{"compound": "Ru₃Ni intermetallic", "space_group": "Cmc2₁", "method": "DFT (PBE)", "unit cell volume [Å³]": 210.4, "number of formula units Z": 4}